{"compound": "ZrCu₂Si₂", "space_group": "I4/mmm, tetragonal", "system": "(112)-oriented surface", "method": "DFT-r2SCAN", "γ_surf [J/m2]": 1.4}
{"compound": "MgIn", "space_group": "I4₁/a, tetragonal", "system": "(110)-oriented surface", "method": "DFT-r2SCAN", "γ_surf [J/m2]": 0.5}
{"compound": "V₃Ni₁₃Zn₂", "space_group": "Cmmm, orthorhombic", "system": "(010)-oriented surface", "method": "DFT-r2SCAN", "γ_surf [J/m2]": 1.8}
{"compound": "CaBe2Ge2-type YIr₂Si₂", "system": "(100)-oriented surface, top layer YIr₂Si₂, then YIr₂Si₂", "method": "DFT-r2SCAN", "γ_surf [J/m2]": 1.9}
{"compound": "HfTe₃", "space_group": "P2₁/m, monoclinic", "system": "(103̄)-oriented surface", "method": "r2SCAN+rVV10", "γ_surf [J/m2]": 0.3}
{"compound": "AgCu7", "space_group": "P4/mmm", "system": "(110) surface, 7.4 Å film", "method": "DFT-PBEsol", "γ_surf [J/m2]": 1.6}
{"compound": "rock-salt GaN", "space_group": "Fm3̄m, cubic", "system": "(110)-oriented surface, thickness t = 10.5 Å", "method": "WC", "remark": "doubtful: it includes the strain energy of another functional's geometry", "γ_surf [J/m2]": 1.9}
{"compound": "ordered Hg₀.₅Cd₀.₅Te", "space_group": "Pna2₁, orthorhombic", "system": "(100)-oriented surface", "method": "r2SCAN+rVV10", "γ_surf [J/m2]": 0.3}
{"compound": "NdCrB₄", "space_group": "Cmmm, orthorhombic", "system": "(130)-oriented surface", "method": "DFT-r2SCAN", "γ_surf [J/m2]": 2.5}
{"compound": "Ta₂Ni₃Si", "space_group": "P6₃/mmc, hexagonal", "system": "(101̄0)-oriented surface", "method": "DFT-r2SCAN", "γ_surf [J/m2]": 2.9}
{"compound": "CdSb2", "space_group": "Pna21", "system": "(110) surface, ending in Cd over CdSb2", "method": "r2SCAN+rVV10", "γ_surf [J/m2]": 0.5}
{"compound": "BiPd2O4", "space_group": "P-1", "system": "(001) surface", "method": "DFT-r2SCAN", "γ_surf [J/m2]": 1.1}
{"compound": "Hf₅NiSb₃", "space_group": "P6₃/mcm, hexagonal", "system": "(0001)-oriented surface, without spin polarization", "method": "DFT-r2SCAN", "γ_surf [J/m2]": 1.5}
{"compound": "Ba2AgO4", "space_group": "I4/mmm", "system": "(001) surface, 12.9 Å film", "method": "DFT-PBEsol", "γ_surf [J/m2]": 0.5}
{"compound": "Cs₂In₂As₂O", "space_group": "C2/m, monoclinic", "system": "(110)-oriented surface, thickness t = 12.1 Å", "method": "SCAN", "remark": "doubtful: it includes the strain energy of another functional's geometry", "γ_surf [J/m2]": 0.4}
{"compound": "Bi8Zr3Ti5O28", "space_group": "P1", "system": "(101) surface", "method": "DFT-r2SCAN", "γ_surf [J/m2]": 0.8}